Simulation summary

With r2SCAN+U fit to orders, Monte Carlo, we obtain for calcite-type iron borate (transition: Néel) a Néel temperature by the fit to orders of 304 K. As measured, FeBO3 (R-3c) has a Néel temperature of 348 K (single crystal, approximate). Calculations on rhombohedral TlYS2 (R-3m) (on the lattice of KYS2) with PBEsol yield a hole mass (harmonic mean over directions) of 0.300 m_e.